Calculated properties

compound & space group & theory & C$_{v}$(50 K) [J/(mol K)] & C$_{v}$(100 K) [J/(mol K)] & C$_{v}$(200 K) [J/(mol K)] & C$_{v}$(298 K) [J/(mol K)] & C$_{v}$(600 K) [J/(mol K)] & C$_{v}$(1000 K) [J/(mol K)] \\
\hline
La2CuInS5 & Cmc21 & DFT (r2SCAN) & 63.9 & 136.8 & 193.5 & 209.7 & 220.5 & 223.2 \\
monoclinic BiSbTe$_{3}$ & P2/m & r²SCAN+rVV10 & 78.0 & 109.0 & 120.5 & 122.5 & 124.0 & 124.5 \\
monoclinic SrCoAs$_{2}$O$_{7}$ & P2$_{1}$/c & r²SCAN+U & 40 & 97 & 165 & 204 & 250 & 264 \\
CuNiV4O12 & C2 & r²SCAN+U & 58 & 149 & 265 & 328 & 405 & 432 \\
cubic Zn$_{3}$MnSe$_{4}$ & P$\bar{4}$3m & DFT (r2SCAN) & 69.6 & 137.6 & 180.0 & 190.4 & 196.8 & 198.4 \\
trigonal Gd$_{2}$GeI$_{2}$ & P$\bar{3}$m1 & r²SCAN+rVV10 & 65.0 & 102.0 & 118.5 & 121.5 & 124.0 & 124.5 \\
tetragonal AgMg$_{2}$InSe$_{4}$ & I$\bar{4}$2m & r²SCAN+rVV10 & 74.4 & 130.4 & 175.2 & 187.2 & 196.8 & 198.4 \\
orthorhombic Bi$_{2}$OS$_{2}$ & Cmc2$_{1}$ & DFT (r2SCAN) & 42.5 & 76.5 & 105.5 & 115.0 & 122.0 & 124.0 \\
tetragonal Cs$_{2}$Ag$_{2}$TiS$_{4}$ & P4$_{2}$/mcm & r²SCAN+rVV10 & 92.7 & 146.7 & 192.6 & 207.9 & 220.5 & 223.2 \\
monoclinic Zn$_{2}$MnS$_{3}$ & Cc & DFT (r2SCAN) & 36.0 & 77.4 & 121.2 & 135.6 & 145.8 & 148.2 \\
cubic CaLu$_{2}$O$_{4}$ & Fd$\bar{3}$m & DFT (r2SCAN) & 24.5 & 61.6 & 116.9 & 142.8 & 165.2 & 171.5 \\
orthorhombic GaAlS$_{3}$ & Cmc2$_{1}$ & r²SCAN+rVV10 & 19.0 & 52.5 & 93.0 & 108.5 & 120.5 & 123.0 \\
tetragonal BiOI & - & r²SCAN+rVV10 & 32.1 & 48.3 & 63.0 & 68.7 & 73.2 & 74.1 \\
Rb4MgCdPb2 & C2/m & DFT (r2SCAN) & 144.8 & 179.2 & 193.6 & 196.8 & 199.2 & 199.2 \\
rhombohedral Sn$_{2}$TeAt$_{2}$ & R$\bar{3}$m & r²SCAN+rVV10 & 91.0 & 114.0 & 122.0 & 123.5 & 124.5 & 124.5 \\
tetragonal NbP & I4$_{1}$md & DFT (r2SCAN) & 4.0 & 18.0 & 36.2 & 42.8 & 48.0 & 49.2 \\